compound & space group & case & functional & remark & result \\
\hline
RuAl (100) (Pm$\bar{3}$m) covered by MgF$_{2}$ (100) (P4$_{2}$/mnm) & - & - & r2SCAN+rVV10 & this method missed its lab check & out-of-plane ε$_{∞}$ of the film 1.96 \\
SrNpO$_{4}$ & #12 & - & r2SCAN meta-GGA & - & local magnetic moment on Np 0.97 Bohr magnetons \\
MgCr$_{3}$S$_{4}$ & #15 & - & HSE06 hybrid DFT & - & calculated direct band gap 1.88 eV \\
C6H5AgN2O2S & P21/c & - & r2SCAN+rVV10 & - & energy cost of exfoliation per unit area (ΔE$_{exf}$) 19.0 meV/Å^2; E$_{exfoliation}$ 20 meV per atom; monolayer ionization potential 5.42 eV; monolayer electron affinity 2.95 eV \\
La2RuIr3Ga4 & P-4m2 & - & r2SCAN meta-GGA & - & absolute value of the nuclear quadrupole coupling constant of ruthenium 155 MHz; position of the highest-frequency peak in the ruthenium NQR spectrum 46.4 MHz \\
Ba4Hf3S10 & I4/mmm & - & r2SCAN+rVV10 & - & percentage change in lattice constant a for a volume change of 1% 0.32; Δc/c (%) per 1% ΔV/V 0.36 \\
Mn$_{2}$SbBi & #166 & - & optB88-vdW & - & mean density of states in a window of roughly ±0.2 eV centred on E$_{F}$ 0.509 states/eV per atom; ⟨v$_{F}$⟩ 5.904 10⁵ m/s; spin polarisation in the vicinity of the Fermi level 5.34 %; maximum site-projected spin moment 3.793 Bohr magnetons \\
TlYSiS$_{4}$ & #19 & - & r2SCAN+rVV10 & - & number of electrons in occupied 6s states per Tl atom 1.9; centroid of the occupied Tl 6s PDOS (E$_{VBM}$ = 0) -3.62 eV; number of electrons in occupied 6p states per Tl atom 0.8; number of electrons in occupied 4d states per Y atom 1.7; number of electrons in occupied 3p states per Si atom 2.2; number of electrons in occupied 3p states per S atom 4.7 \\
SrCa3Sn12 & P4/mmm & - & r2SCAN meta-GGA & - & calculated SOC-corrected band gap 0.00 eV \\
gamma-Li$_{2}$BeSiO$_{4}$ & - & - & r2SCAN meta-GGA & - & Si a-axis RMS displacement at 298 K 0.061 Å; root-mean-square displacement of silicon atoms along b at 298 K 0.061 Å; √⟨u_c²⟩ of Si at 298 K 0.059 Å; O a-axis RMS displacement at 298 K 0.078 Å; root-mean-square displacement of oxygen atoms along b at 298 K 0.078 Å; √⟨u_c²⟩ of O at 298 K 0.071 Å \\
UHfS$_{4}$ & #74 & - & r2SCAN+rVV10 & - & electronic density of states at the Fermi level N(E$_{F}$) 0.20 per eV per atom \\
MgSe (100) (Fm$\bar{3}$m)/GeSb$_{2}$Te$_{4}$ (0001) (R$\bar{3}$m) & - & - & r2SCAN+rVV10 with HSE06 band edges & - & E$_{v}$(MgSe) - E$_{v}$(GeSb$_{2}$Te$_{4}$) -0.84 eV \\
P-6m2 WN(10-10) on P63/mmc NiSb(10-11) & - & - & r2SCAN+rVV10 & - & ideal work of separation (W$_{sep}$) 1.71 J/m²; shortest distance across the interface 1.97 Å; ΔΦ (WN relative to NiSb) 0.587 eV \\
Sn2O3 & - & sheet & HSEsol & - & VBM depth below vacuum 5.96 eV \\
Ba$_{2}$SiO$_{4}$ & #11 & temp. 300 K & r2SCAN meta-GGA & - & 50% quantile of the κ$_{L}$-weighted phonon frequency distribution 40 cm-1; 90% quantile of the κ$_{L}$-weighted phonon frequency distribution 233 cm-1 \\
Y8P3SeS4 & R-3m & - & r2SCAN meta-GGA & - & average partial charge on yttrium by Bader partitioning 1.78 e; average partial charge on phosphorus by Bader partitioning -2.06 e; average partial charge on selenium by Bader partitioning -1.55 e; average partial charge on sulfur by Bader partitioning -1.63 e \\